Compound  Space group  System  Functional  Remark  Result
Pd5Zn2Si  Pbam  (100) surface, 10.7 Å film  DFT-HSE06  doubtful: it includes the strain energy of another functional's geometry  surface formation energy 1.34 J/m²
Ca3InO  Pm-3m  -  DFT-PBEsol  -  atomic volume 22.4 Å³/atom
Fm-3m CdO(100)/F-43m CdTe(100) interface  -  -  r²SCAN+rVV10  -  W_sep 0.698 J/m²; shortest nearest-neighbour distance across the interface 2.27 angstrom; interface dipole -0.543 eV
GaCu2Y2(110)  Cmmm  11.6 Å film  DFT-HSE06  -  work function 2.96 eV
MgZnS2  P-4m2  Al on Mg's site  r²SCAN with HSE06 band edges  -  charge-state transition level (+/0) referenced to the VBM 3.75 eV; donor ionization energy (+/0) 0.06 eV
Ga3ZnNi2La2  Cmmm  -  DFT-r2SCAN  -  average Bader charge of La 1.48 e; average Bader charge of Ni -0.64 e; average Bader charge of Zn -0.09 e; average Bader charge of Ga -0.53 e
SnRb2O2  P-1  119Sn Mössbauer spectroscopy  DFT-r2SCAN  -  average isomer shift relative to CaSnO3 or SnO2 2.02 mm/s
WAs  Pnma  -  r²SCAN+rVV10  -  formation energy 0.01 eV atom⁻¹
Cd2SeO3F2  Pnma  -  r²SCAN shifted to the HSE06 gap  -  threshold energy for direct absorption of 1 per micrometer 5.30 eV; computed E_onset − Eg 0.27 eV; threshold energy for direct absorption of 10 per micrometer 5.66 eV; direct absorption coefficient at 589 nm 0.00 per μm; ideal solar cell efficiency for a 0.5 μm thick absorber with direct absorption only 0.0 %
BaSi/Si(001) stack, with W segregation  -  -  DFT-r2SCAN  -  interface energy per unit area 0.89 J/m²
I-42d ZnSiAs2(110)/C2/m HgCdO2(11-1) heterojunction  -  -  r²SCAN+rVV10 with HSE06 band edges  -  valence band offset ΔEv (positive if lower in HgCdO2) 1.10 eV; conduction band offset ΔEc (positive if lower in HgCdO2) 0.947 eV
AgScSe2  R3m  -  r²SCAN+rVV10  -  bulk modulus B0 66 GPa
Zn3Pd2Zr  P6/mmm  -  DFT-r2SCAN  -  reflectance dip wavelength 390 nm; reflectivity at the dip 41 %
SnBa3Te4  Pmm2  -  DFT-r2SCAN  -  magnetization M 0.00 μB/atom
gillespite-type CrSrSi4O10  -  neutral vacancy on the O sublattice, site 8f at 0.54 0.46 0.25, O-rich  r²SCAN+U  -  total moment difference (final − initial) 0.0 Bohr magnetons
VMgN2  P2/c  -  DFT-r2SCAN  -  modulus of rigidity 151 GPa; modulus of elasticity in tension 360 GPa